Calculated properties

Fe2Rh3BeAl4 in P4/mmm, double counting: fixed, bands: pbesol, kelvin: 600; PBEsol+DMFT at 600 K with a fixed double counting, paramagnetic; paramagnet's gap by DMFT: 0.0 eV; mass enhancement by DMFT: 2.18; electronic heat capacity coefficient γ by DMFT, per formula unit: 52.9 mJ/(mol K²); paramagnet's largest lasting local moment along one axis by DMFT: 0.92 μB; largest instantaneous local moment along one axis by DMFT: 1.89 μB
Co6Al5Si in Cmmm; r2SCAN+DMFT at 600 K with a fixed double counting, paramagnetic; paramagnet's gap by DMFT: 0.0 eV; mass enhancement by DMFT: 1.47; electronic heat capacity coefficient γ by DMFT, per formula unit: 32.1 mJ/(mol K²); largest instantaneous local moment along one axis by DMFT: 1.29 μB; paramagnet's largest lasting local moment along one axis by DMFT: 0.20 μB
Ti4MnN2 in Cmcm, double counting: fixed, bands: r2scan, kelvin: 600; r2SCAN+DMFT at 600 K with a fixed double counting, paramagnetic; paramagnet's gap by DMFT: 0.0 eV; mass enhancement by DMFT: 1.22; electronic heat capacity coefficient γ by DMFT, per formula unit: 6.6 mJ/(mol K²); paramagnet's largest lasting local moment along one axis by DMFT: 0.28 μB; largest instantaneous local moment along one axis by DMFT: 1.95 μB
NaBaNb2O6 in P4/mmm, double counting: following, bands: pbesol, kelvin: 600; PBEsol+DMFT at 600 K, paramagnetic; paramagnet's gap by DMFT: 0.0 eV; mass enhancement by DMFT: 1.15; electronic heat capacity coefficient γ by DMFT, per formula unit: 6.5 mJ/(mol K²); paramagnet's largest lasting local moment along one axis by DMFT: 0.10 μB; largest instantaneous local moment along one axis by DMFT: 1.42 μB
FeNiB in Fmmm, double counting: fixed, bands: r2scan, kelvin: 600; r2SCAN+DMFT at 600 K with a fixed double counting, paramagnetic; paramagnet's gap by DMFT: 0.0 eV; paramagnet's largest lasting local moment along one axis by DMFT: 1.09 μB; largest instantaneous local moment along one axis by DMFT: 2.01 μB
Co4Ga3Ge in Im-3m, j: 0.0, double counting: fixed, bands: pbesol, kelvin: 600; PBEsol+DMFT at 600 K with J = 0 eV and a fixed double counting, paramagnetic; paramagnet's gap by DMFT: 0.0 eV; mass enhancement by DMFT: 1.46; electronic heat capacity coefficient γ by DMFT, per formula unit: 40.9 mJ/(mol K²); paramagnet's largest lasting local moment along one axis by DMFT: 0.18 μB; largest instantaneous local moment along one axis by DMFT: 1.26 μB
V3PdSb4 in Cmcm, double counting: fixed, kelvin: 600; PBEsol+DMFT at 600 K with a fixed double counting, paramagnetic; paramagnet's gap by DMFT: 0.0 eV; mass enhancement by DMFT: 3.40; electronic heat capacity coefficient γ by DMFT, per formula unit: 72.2 mJ/(mol K²); paramagnet's largest lasting local moment along one axis by DMFT: 1.70 μB; largest instantaneous local moment along one axis by DMFT: 2.46 μB
Sc2ZrFe4Ru2Sb3 in I4/mmm, double counting: fixed, bands: r2scan, kelvin: 600; r2SCAN+DMFT at 600 K with a fixed double counting, paramagnetic; paramagnet's gap by DMFT: 0.0 eV; paramagnet's largest lasting local moment along one axis by DMFT: 0.52 μB; largest instantaneous local moment along one axis by DMFT: 1.67 μB
RuTaO4 in Cmmm, double counting: following, bands: pbesol, kelvin: 600; PBEsol+DMFT at 600 K, paramagnetic; paramagnet's gap by DMFT: 0.0 eV; paramagnet's largest lasting local moment along one axis by DMFT: 0.86 μB; largest instantaneous local moment along one axis by DMFT: 1.38 μB
Co2Al5 in P63/mmc; r2SCAN+DMFT at 600 K with a fixed double counting, paramagnetic; paramagnet's gap by DMFT: 0.0 eV; mass enhancement by DMFT: 1.16; largest instantaneous local moment along one axis by DMFT: 1.28 μB; paramagnet's largest lasting local moment along one axis by DMFT: 0.04 μB
CoMo3S8 in P3m1, double counting: fixed, bands: r2scan, kelvin: 600; r2SCAN+DMFT at 600 K with a fixed double counting, paramagnetic; paramagnet's gap by DMFT: 0.0 eV; mass enhancement by DMFT: 1.11; electronic heat capacity coefficient γ by DMFT, per formula unit: 6.3 mJ/(mol K²); paramagnet's largest lasting local moment along one axis by DMFT: 0.08 μB; largest instantaneous local moment along one axis by DMFT: 1.72 μB
MnTa7Nb8S8 in P4mm, double counting: fixed, bands: pbesol, kelvin: 600; PBEsol+DMFT at 600 K with a fixed double counting, paramagnetic; paramagnet's gap by DMFT: 0.0 eV; lasting local moment by DMFT: 2.49 μB; instantaneous local moment by DMFT: 3 μB
CuV2S4 in Fd-3m, double counting: fixed, bands: pbesol, kelvin: 600; PBEsol+DMFT at 600 K with a fixed double counting, paramagnetic; paramagnet's gap by DMFT: 0.0 eV; mass enhancement by DMFT: 2.32; electronic heat capacity coefficient γ by DMFT, per formula unit: 29.8 mJ/(mol K²); paramagnet's largest lasting local moment along one axis by DMFT: 1.31 μB; largest instantaneous local moment along one axis by DMFT: 2.13 μB [experimental value: CuV2S4 (spinel, Fd-3m): band gap 0 eV (a metal, no gap)]
Nd2Fe3CoSi4 in C222, double counting: fixed, bands: r2scan, kelvin: 600; r2SCAN+DMFT at 600 K with a fixed double counting, paramagnetic (remark: 4f levels left out); paramagnet's gap by DMFT: 0.0 eV
Zr4CoPd4Sn4 in P-43m, double counting: fixed, bands: r2scan, kelvin: 600; r2SCAN+DMFT at 600 K with a fixed double counting, paramagnetic; paramagnet's gap by DMFT: 0.0 eV; paramagnet's largest lasting local moment along one axis by DMFT: 1.44 μB; largest instantaneous local moment along one axis by DMFT: 1.73 μB
Co5Ir3 in C2/c; PBEsol+DMFT at 600 K with a fixed double counting, paramagnetic; paramagnet's gap by DMFT: 0.0 eV; mass enhancement by DMFT: 1.78; electronic heat capacity coefficient γ by DMFT, per formula unit: 72.0 mJ/(mol K²); largest instantaneous local moment along one axis by DMFT: 1.62 μB; paramagnet's largest lasting local moment along one axis by DMFT: 0.69 μB
Mg4Hf3VN8 in R-3m, j: 0.1, double counting: fixed, bands: r2scan, kelvin: 600; r2SCAN+DMFT at 600 K with J = 0.1 eV and a fixed double counting, paramagnetic; paramagnet's gap by DMFT: 0.0 eV; paramagnet's largest lasting local moment along one axis by DMFT: 0.66 μB; largest instantaneous local moment along one axis by DMFT: 1.55 μB